Calculated properties

Nb2LiKSe4 (#164)
functional: PBEsol
conventional cell volume: 158.8 Å³
number of formula units Z: 1
volume per atom: 19.84 Å³